| Formula | Symmetry | Case | Method | Result | experimental value |
|---|---|---|---|---|---|
| CrKTe3 | Cmcm, no. 63 | - | r2SCAN+rVV10 | mass per unit volume 5.07 g/cm^3; energy relative to competing phases 40 meV per atom; energy of cohesion 3.06 eV per atom; DOS at the Fermi level 0.26 per eV per atom | - |
| half-Heusler MgCuBi | F-43m | - | DFT-PBEsol | mass per unit volume 7.749 g/cm^3; mean NN distance 2.744 Å; a-axis lattice constant 6.337 Å; ⟨d⟩ from the Cu site to its 8 NNs 2.744 Å | a = 6.256 Å (cubic fluorite-like) |
| PbNaF3 | R3c, no. 161 | - | DFT (r2SCAN) | mass per unit volume 6.04 g/cm^3; energy relative to competing phases 19 meV per atom; energy of cohesion 4.00 eV per atom | - |
| fresnoite-type V3Cs2O8 | - | - | r2SCAN+U | mass per unit volume 3.75 g/cm^3; energy relative to competing phases -8 meV per atom | - |
| CsSbCl6 | C2/c, no. 15 | - | DFT-PBE | mass per unit volume 2.81 g/cm^3; energy relative to competing phases -64 meV per atom; energy of cohesion 2.63 eV per atom | - |
| PdNiAg2F6 | R-3, no. 148 | - | r2SCAN+U | mass per unit volume 6.31 g/cm^3 | - |
| TiHgCs2F6 | Fm-3m, no. 225 | - | r2SCAN+rVV10 | mass per unit volume 4.89 g/cm^3; energy relative to competing phases 106 meV per atom; energy of cohesion 4.39 eV per atom | - |
| EuBaSiO4 | Pnma, no. 62 | - | DFT (r2SCAN) | mass per unit volume 6.16 g/cm^3; energy relative to competing phases -8 meV per atom; energy of cohesion 6.15 eV per atom | - |
| Si | Pmmn, no. 59 | - | DFT (r2SCAN) | mass per unit volume 2.21 g/cm^3; energy relative to competing phases 69 meV per atom; energy of cohesion 4.60 eV per atom | Si (amorphous): density 2.32 g/cm³ (300 K); Si (diamond, Fd-3m): cohesive energy 4.64 eV per atom |
| RhNaSeS | P3m1, no. 156 | - | DFT (r2SCAN) | mass per unit volume 5.15 g/cm^3; energy of cohesion 3.89 eV per atom | - |
| Zn3Li | Imm2, no. 44 | - | DFT (r2SCAN) | mass per unit volume 6.03 g/cm^3; DOS at the Fermi level 0.24 per eV per atom | - |
| CrVB3 | Cmcm, no. 63 | NM calculation | DFT (r2SCAN) | mass per unit volume 5.67 g/cm^3; energy of cohesion 5.98 eV per atom; DOS at the Fermi level 0.477 per eV per atom | - |